First-principles data

crystal, space group, method, result
TlSbF₄, "P2₁/c, no. 14", r2SCAN, unit cell volume (24 atoms) 426.5 Å³
VO₂, "P2₁/c, no. 14", r2SCAN+U, unit cell volume 132.5 Å³; number of atoms in the cell 12
epsilon-Ti₂N, -, PBE, unit cell volume (6 atoms) 74.57 Å³
RuAl, "P6̄m2, no. 187", PBEsol, unit cell volume 27.44 Å³; number of atoms in the cell 2
Ta₃Ag, "Pm3̄n, no. 223", rev-vdW-DF2, unit cell volume 141.5 Å³; number of formula units Z 2
Al2O3, Pnma, HSE06, unit cell volume (20 atoms) 224.2 Å³
BiTiNbO6, P1, HSE06, unit cell volume 241.2 Å³; number of formula units Z 2
Rh2MnSi, Fm-3m, PBE, unit cell volume (16 atoms) 214.1 Å³
BaSr₂CdSi₂O₈, "P3̄, no. 147", HSE06, unit cell volume (14 atoms) 198.8 Å³
BaZrCu, "P4/nmm, no. 129", HISS+SOC, unit cell volume 170.2 Å³; number of formula units Z 2; volume per atom 28.36 Å³
L12 LiAu₃, -, PET-OMAD-S (machine-learned potential), unit cell volume (4 atoms) 63.10 Å³
RuPt₃Al₄, "P4/mmm, no. 123", HSE12s, unit cell volume (8 atoms) 110.9 Å³; volume per atom 13.86 Å³
NaAsSe₂, "Pbca, no. 61", PBE, unit cell volume 1794 Å³; number of atoms in the cell 64; volume per atom 28.03 Å³
Cu₂VS₂, "P1, no. 1", r2SCAN+rVV10, unit cell volume 839.3 Å³; number of atoms in the cell 55
Pd2Co3Si10, R-3m, r2SCAN, unit cell volume (hexagonal axes) 618.6 Å³; number of atoms in the cell 45
chalcopyrite AgAlSe₂, -, PBEsol, unit cell volume (Z = 4) 385.3 Å³
Mg₂AgGaTe₃Se, "Cc, no. 9", PBEsol, unit cell volume 958.5 Å³; number of formula units Z 4
TaVCN, "P4/mmm, no. 123", PET-OMat-S (machine-learned potential), unit cell volume (4 atoms) 40.67 Å³
IrRh2Ga3, P4/mmm, MS1, unit cell volume 80.98 Å³; number of formula units Z 1
CuAlTeSe, "Cc, no. 9", HSE06+D3, unit cell volume 376.0 Å³; number of formula units Z 4
C16H24Cl6N2Pt, P-1, r2SCAN+rVV10, unit cell volume 528.7 Å³; number of atoms in the cell 49; volume per atom 10.79 Å³
Ta₈CoSi₃, "P422, no. 89", PBEsol, unit cell volume (12 atoms) 188.2 Å³
Ag8CuMg15Ga7SnS32, P1, r2SCANh, unit cell volume (64 atoms) 1413 Å³; volume per atom 22.08 Å³
NbMoCSi, Pmm2, AM05, unit cell volume 103.3 Å³; number of formula units Z 2